Pt2CuB (space group Cmcm) by r2SCAN → wavelength (dip in reflectance) 720 nm, reflectance (dip in reflectance) 51 %
ordered InSb0.75P0.25 (space group Cm) by r2SCAN → formation energy -0.23 eV/atom
BiSbCl (space group C2/m) by r²SCAN+rVV10 shifted to the HSE06 gap → calculated onset above band gap 0.28 eV, onset of direct absorption at 10 per μm 1.52 eV, direct absorption at 589 nm 28 per μm, efficiency of an ideal solar cell 0.5 μm thick by direct absorption 20.9 %
C11H11BrN2O2 (space group P21) by r²SCAN+rVV10 → energy above hull 245 meV/atom, cohesive energy 4.90 eV/atom, density 1.71 g/cm³
rutile-type IrO2, sheared by +2.25% between the [110] and [001] axes by r2SCAN → calculated band gap 0.00 eV [observed: unstrained IrO2 (rutile, P42/mnm): band gap = 0 eV (metallic, no gap)]
Au3InSb2 (space group I4/mmm) by rev-vdW-DF2 → lowest optical phonon at the zone centre (negative if imaginary) 18.22 cm⁻¹
La8Al (space group I4/mmm) by r2SCAN → states at the Fermi level per eV per atom of its element (La 5d) 1.11, states at the Fermi level per eV per atom of its element (La 4f) 0.14, states at the Fermi level per eV per atom of its element (Al 3p) 0.44
Sc3NS2 (space group Immm) by HSE06 → calculated band gap 0.00 eV
Rb2DyYTe4 (space group P2/m) by r²SCAN+rVV10 (remark: 4f levels left out) → energy above hull 0.0 meV/atom, density 5.28 g/cm³, formation energy with spin-orbit coupling -1.642 eV/atom
ScAlWO6 (space group P-31c), at a temperature of 300 K by r2SCAN → median free path (heat carriers) 40 nm, median speed (heat carriers) 3.2 km/s, median lifetime (heat carriers) 8.0 ps
HfCo2Ni (space group P4/mmm) by r2SCAN → formation energy -0.23 eV/atom
K6OI2Cl2 (space group C2/m) by r²SCAN + SOC → valence spin splitting 0.00 meV, valence spin splitting coefficient α 0.00 eV Å, conduction spin splitting 0.00 meV, conduction spin splitting coefficient α 0.00 eV Å
AgCuAl2O4 (space group P-6m2) by r²SCAN shifted to the HSE06 gap → calculated onset above band gap 1.22 eV, onset of direct absorption at 10 per μm 4.22 eV, direct absorption at 589 nm 0.00 per μm, efficiency of an ideal solar cell 0.5 μm thick by direct absorption 0.7 %
SbP5O15 (space group P21/m) by r²SCAN+rVV10 shifted to the HSE06 gap → refractive index at 589 nm (at 6° from a) 1.63, refractive index at 589 nm (along b) 1.65, refractive index at 589 nm (nearly perpendicular to the ab plane) 1.67
Cr1.5Nb1.5B4 (space group Immm), random alloy by r2SCAN → mixing energy 75.7 meV/atom, interaction parameter 0.707 eV per shared site, density 6.52 g/cm³, volume above Vegard's law 2.2 %
Cr2MnSnN (space group P4/mmm) by r2SCAN → quadrupole coupling size (Mn) 64.9 MHz, highest NQR line (Mn) 19.3 MHz, field gradient Vzz (Sn) -1.65 ×10²¹ V/m², field gradient's asymmetry (Sn) 0.08, field gradient Vzz (N) 0.82 ×10²¹ V/m², field gradient's asymmetry (N) 0.75
Cu2WO4 (space group P-1), H_i defect, growth conditions giving the lowest defect formation energy by r²SCAN with HSE06 band edges → formation energy with Fermi level at valence band top (charge +1) 0.10 eV, formation energy with Fermi level at valence band top (charge 0) 1.53 eV, formation energy with Fermi level at valence band top (charge -1) 3.14 eV
Mg2SiO4 (space group P-3m1), hole carriers by HSE06 + SOC → Seebeck coefficient at 600 K (doping 1e+18 per cm³) 758 μV/K, Seebeck coefficient at 600 K (doping 1e+19 per cm³) 560 μV/K, Seebeck coefficient at 600 K (doping 1e+20 per cm³) 363 μV/K, Seebeck coefficient at 600 K (doping 1e+21 per cm³) 176 μV/K
Ba5PdAu2O (space group Cmc21) by r2SCAN → electrons per atom (filled shells, O 2p) 5.2, band centre from the Fermi level (filled shells, O 2p) -3.66 eV
CsYIn2Br6 (space group R3) by r2SCAN → lowest optical phonon at the zone centre (negative if imaginary) 29.10 cm⁻¹
MnAlSi (space group I4mm) by r2SCAN → calculated band gap 0.87 eV
CrFe (space group P4/nmm) by r2SCAN → electrons per atom (filled shells, Cr 3d) 5.1, band centre from the Fermi level (filled shells, Cr 3d) -2.75 eV, electrons per atom (filled shells, Fe 3d) 6.7, band centre from the Fermi level (filled shells, Fe 3d) -2.99 eV
TiNb2Ta2N5 (space group P3m1) by r2SCAN → resistivity from phonons at 300 K (in the basal plane) 34.01 μΩ cm, resistivity from phonons at 300 K (along c) 199.0 μΩ cm, electron-phonon coupling constant λ 0.431, electrons' mean free path at 300 K 11.71 nm
MnCoSi2 (space group P21), double counting: fixed, bands: pbesol, kelvin: 600 by PBEsol+DMFT at 600 K with a fixed double counting → magnetic ions' share of the states at the poorer edge of the gap by DMFT, taken as 0 if there is no gap or a wide band sets it 0.00 %